Crystal & Space group & Method & Remark & Result \\
\hline
TaWV2S8 & P3m1 & PBEsol & another spin order may be lower & net magnetic moment 1.50 μB/formula unit \\
FePdAgIn intermetallic & F$\bar{4}$3m, no. 216 & LAK & another spin order may be lower & magnetic moment per formula unit 3.28 μB \\
cesium cerium indium iodide (Cs$_2$CeInI$_6$) & Fm$\bar{3}$m, no. 225 & r2SCAN+U & the magnetic order is undecided & total magnetic moment per formula unit 0.00 μB \\
MnCo$_4$Al$_5$ intermetallic & P4/mmm, no. 123 & HISS & other calculations of this phase find no net moment & magnetic moment 4.21 μB/formula unit \\
sodium manganese fluoride (NaMnF$_5$) & C2/m, no. 12 & r2SCAN+U & - & total magnetic moment 0.00 μB per formula unit \\
molybdenum carbide (Mo$_{13}$C$_{10}$) & Immm, no. 71 & r²SCAN & - & net magnetisation 0.00 μB per formula unit \\
Ag$_2$GeS$_3$ & Cmc2$_1$, no. 36 & r2SCANh & - & magnetic moment per formula unit 0.00 μB \\
LuScTi$_4$Co$_6$ intermetallic & I4/mmm, no. 139 & rVV10 & another spin order may be lower & net magnetic moment 4.04 μB per formula unit \\
magnesium aluminium oxide & Imma, no. 74 & r²SCAN & - & total spin moment 0.00 μB per formula unit \\
C$_{14}$H$_{14}$N$_8$NiO$_2$ & P2$_1$/c, no. 14 & r2SCAN+rVV10 & - & magnetic moment per formula unit 2.00 μB \\
LiNbO3-type PbZnO$_3$ & R3c, no. 161 & r²SCAN & - & total spin moment 0.00 μB per formula unit \\
Th3IrTe2 & C2/m & r2SCAN+rVV10 & - & net magnetic moment 0.00 μB/formula unit \\
rhodium hydride (RhH$_3$) & P$\bar{3}$m1, no. 164 & r2SCAN+rVV10 & - & total spin moment 0.00 μB per formula unit \\
N3SO2F & Cc & r2SCAN+rVV10 & - & magnetic moment 0.00 μB/formula unit \\
iron arsenide sulfide & P2$_1$, no. 4 & r²SCAN & - & total magnetic moment per formula unit 0.00 μB \\
K5TiVOF12 & Cm & r²SCAN & - & net moment 0.00 μB/formula unit \\
MnAl2O4 spinel & Fd-3m & PBE+U & in its own antiferromagnetic order & total spin moment per formula unit 0.00 μB \\
HoIn$_3$ intermetallic & Pm$\bar{3}$m, no. 221 & r²SCAN & 4f moments left out & magnetic moment 0.00 μB per formula unit \\
titanium nitride (Ti$_7$N$_9$) & C2/m, no. 12 & r²SCAN & - & net moment 0.00 μB/formula unit \\
strontium cobalt palladium oxide (Sr$_7$Co$_{16}$PdO$_{32}$) & Pm, no. 6 & r2SCAN+U & - & total spin moment per formula unit 0.00 μB \\
Ca(BF$_4$)F & C2/c, no. 15 & PBE & - & net moment per formula unit 0.00 μB \\
La20Mn8AgC12Sb7 & Fm-3m & r²SCAN & the magnetic order is undecided & magnetic moment 0.00 μB per formula unit \\
PbMnBr6 & P-31m & r2SCAN+U+rVV10 & - & net magnetic moment 3.00 μB/formula unit \\
Zr$_4$CoPd$_4$Pb$_4$ intermetallic & P$\bar{4}$3m, no. 215 & r²SCAN & - & total spin moment 0.00 μB per formula unit \\